| Formula | Symmetry | Theory | Unit cell volume [Å³] | Number of atoms in the cell |
|---|---|---|---|---|
| ScPt2Hg | P4/mmm | WC | 68.03 | 4 |